First-principles data

At the r2SCAN + SOC level, trigonal Br6GaKZr (P-31c) shows a VB spin splitting of 0.00 meV, a valence-band spin-splitting coefficient α of 0.00 eV Å, a conduction-band spin splitting Δc of 0.00 meV and a linear spin-splitting coefficient of the conduction band of 0.00 eV Å.
At the r2SCAN+U+rVV10 level, orthorhombic titanium(III) oxychloride (Pmmn) shows a 44 component of the elastic stiffness tensor in Voigt notation of 12.6 GPa, a 55 component of the elastic stiffness tensor in Voigt notation of 17.1 GPa and a 66 component of the elastic stiffness tensor in Voigt notation of 52.0 GPa.
According to r2SCAN+rVV10, triclinic C8H8OS2 (P-1) has a ΔE_hull of 167 meV atom⁻¹, a crystal binding energy relative to isolated atoms of 4.81 eV atom⁻¹ and a ρ_calc of 1.60 g/cc.
According to r2SCAN+rVV10, tetragonal Br10Cs4Sr3 (I4/mmm) has a per-atom electron population of the occupied Cs(5p) states of 6.0, a mean energy of the filled cesium 5p states measured from the valence band edge of -6.70 eV, a per-atom electron population of the occupied Br(4p) states of 5.8 and a mean energy of the filled bromine 4p states measured from the valence band edge of -0.86 eV.
At the r2SCAN+rVV10 with HSE06 band edges level, the P21/c XeF4 (100)/F-43m BN (110) heterojunction shows a valence band discontinuity ΔEv (positive if higher in XeF4) of -0.40 eV and a conduction band discontinuity ΔEc (positive if higher in XeF4) of -1.54 eV.
According to r2SCAN shifted to the HSE06 gap, monoclinic AgMnO8Se2 (C2/m) has a static refractive index n(0) of 2.02, an optical dielectric constant of 4.08, a n at 589 nm of 2.45, a long-wavelength birefringence of 0.133, a refractive-index anisotropy at 589 nm of 0.301 and a direct absorption edge (α = 1 μm⁻¹) of 2.09 eV.
At the r2SCAN+rVV10 shifted to the HSE06 gap level, triclinic C12H12N2O2S2 (P-1) shows a static refractive index n(0) of 1.85, an optical dielectric constant of 3.41, a n at 589 nm of 1.91, a long-wavelength birefringence of 0.476, a refractive-index anisotropy at 589 nm of 0.561 and an Abbe number (νd) of 18.
At the r2SCAN level, hexagonal Ag3B5Pt9 (P-62m) shows an EFG tensor eigenvalue Vzz for Ag of 3.49 ×10²¹ V/m² and a η of the EFG at Ag of 0.57.
According to r2SCAN, orthorhombic Ca2GaMnS5 (Cmc21) (evaluated at temperature T = 300 K) has a cubic anharmonic force as a percentage of the harmonic force at classical thermal displacements of 19, a 4ph percentage of the scattering rate of heat-carrying modes of 7 and a coherence contribution to lattice thermal conductivity in percent of 10.
According to r2SCAN, tetragonal AlCo12GaTa2 (I4/mmm) (remark: doubtful: it includes the strain energy of another functional's geometry) has a formation energy per atom of -0.1 eV atom⁻¹.
At the r2SCAN level, Ca2InBiN (P4/mmm) shows a Ca 3d PDOS at EF (states/eV/Ca atom) of 0.065, an In 5s PDOS at EF (states/eV/In atom) of 0.19, an In 5p PDOS at EF (states/eV/In atom) of 0.15, a Bi 6s PDOS at EF (states/eV/Bi atom) of 0.019, a Bi 6p PDOS at EF (states/eV/Bi atom) of 0.13 and a N 2p PDOS at EF (states/eV/N atom) of 0.12.
At the r2SCAN with HSE06 band edges level, the P_B defect in tetragonal AsB2P (P-4m2) (in the growth environment that most promotes this defect) shows a formation energy at the VBM for charge state +2 of 2.05 eV, a formation energy at the VBM for charge state +1 of 3.00 eV, a formation energy at the VBM for charge state 0 of 4.53 eV and a formation energy at the VBM for charge state -1 of 6.83 eV.
At the r2SCAN level, CsRbSc6Hf4N12 (P2/m) shows a formation energy per atom of -1.8 eV atom⁻¹.
At the r2SCAN+rVV10 level, Au3Sn2Bi2 (C2/m) shows an average Au Bader charge of -0.70 e, an average Sn Bader charge of 0.51 e and an average Bi Bader charge of 0.53 e.
According to r2SCAN, CaSb10O10S6 (C2/c) has a ΔE_hull of 0.0 meV atom⁻¹, a crystal binding energy relative to isolated atoms of 3.90 eV atom⁻¹, a ρ_calc of 4.81 g/cc and an energy of formation including the spin-orbit interaction of -1.161 eV atom⁻¹. Measurements on it find a density of 4.8 g/cm³ (sarabauite, directly measured, natural mineral).
At the r2SCAN level, Fe11CuAl22 (P4/mmm) shows a largest atomic magnetic moment of 1.05 μB, a magnetic polarization J of 0.00 T, a magnitude of the spin polarisation of the Fermi-level density of states of 0.00 % and an energy of the lowest non-ferromagnetic order relative to the ferromagnetic state of -18 meV per magnetic atom.
At the r2SCAN level, tetragonal Ga5In3Sr2 (P-4m2) shows a formation energy per atom of -0.4 eV atom⁻¹.
At the r2SCAN+rVV10 level, the (0001) surface of MgZnScAlS5 (P3m1) shows an E_surf of 0.4 J/m².
At the r2SCAN level, tetragonal AuLaPdSi2 (I-4m2) shows an optical dielectric constant (real part, 633 nm) of 0.59 and an optical dielectric constant (imaginary part, 633 nm) of 14.
According to r2SCAN, tetragonal AlRu2Sc (P4/mmm) has a R(450 nm) of 39 %, a R(550 nm) of 28 %, a R(633 nm) of 45 % and a R(650 nm) of 49 %.
At the HSE06 level, tetragonal CaCeO8V2 (I-4m2) shows a net magnetic moment μ of 0.0 μB per atom.
According to r2SCAN, tetragonal K3NaSe2 (P-4m2) has a V/N of 35 A^3/atom.
At the r2SCAN+U level, triclinic barium nickel pyrophosphate (P-1) (evaluated at temperature T = 600 K) shows a cubic anharmonic force as a percentage of the harmonic force at classical thermal displacements of 19, a 4ph percentage of the scattering rate of heat-carrying modes of 25 and a coherence contribution to lattice thermal conductivity in percent of 28.
At the r2SCAN+rVV10 with HSE06 band edges level, the Te_Cd defect in orthorhombic CdMgTe2 (Pmc21) shows a ZPL for capture of a valence-band hole (initial charge state -2) of 1.48 eV, an E_rel (h⁺ capture at q = -2) of 0.35 eV, a mean energy of the phonons coupled to hole capture by a centre of charge -2 of 16 meV, a classical hole capture barrier from the configuration coordinate diagram (initial charge -2) of 0.90 eV, an emission peak energy for radiative hole capture in charge state -2 of 1.13 eV and an emission linewidth at 300 K for hole capture by the -2 charge state of 0.32 eV.
At the r2SCAN level, tetragonal GeHfTe (P4/nmm) (remark: doubtful: it includes the strain energy of another functional's geometry) shows a formation energy per atom of -0.7 eV atom⁻¹.
At the r2SCAN + SOC level, rhombohedral Cl8PbRb6 (R-3) shows a VB spin splitting of 0.00 meV, a valence-band spin-splitting coefficient α of 0.00 eV Å, a conduction-band spin splitting Δc of 0.00 meV and a linear spin-splitting coefficient of the conduction band of 0.00 eV Å.
According to r2SCAN, tetragonal Al2NbNi8Rh (P4/mmm) has an imaginary part of the dielectric constant due to interband transitions at 3 eV of 16 and an imaginary part of the dielectric constant due to interband transitions at 5 eV of 7.7.
According to r2SCAN shifted to the HSE06 gap, KAcTiO4 (P4/nmm) has a direct absorption edge (α = 1 μm⁻¹) of 4.25 eV, a theoretical blueshift of the absorption onset from the bandgap of 0.15 eV, a direct absorption edge (α = 10 μm⁻¹) of 5.25 eV, a direct optical absorption coefficient α at λ = 589 nm of 0.00 per μm and an ideal solar cell efficiency for a 0.5 μm thick absorber with direct absorption only of 0.0 %.
At the r2SCAN level, monoclinic S2TeZn3 (Cc) (evaluated at temperature T = 600 K) shows an a-axis lattice thermal conductivity of 6.2 W/mK, a lattice thermal conductivity κl in the b direction of 5.4 W/mK and a lattice thermal conductivity along [001] of 6.0 W/mK.
At the HSE06 + SOC level, Ba3SrSi2 (Pmc21) shows a Seebeck tensor component Scc at 300 K without doping of -569 μV K⁻¹, a Seebeck tensor component Scc at 600 K without doping of -241 μV K⁻¹ and a Seebeck tensor component Scc at 900 K without doping of -209 μV K⁻¹.
According to r2SCAN+rVV10 with HSE06 band edges, the Pnnm RuSb2 (110)/F-43m ScNiBi (110) heterojunction has a valence band discontinuity ΔEv (positive if higher in RuSb2) of -0.66 eV and a conduction band discontinuity ΔEc (positive if higher in RuSb2) of -0.34 eV.
According to r2SCAN, rhombohedral Mg2SbSe (R-3m) has a width of the energy range where the principal components of Re ε differ in sign of 0.84 eV and a mean imaginary part of the interband dielectric function from 800 to 2500 nm of 3.1.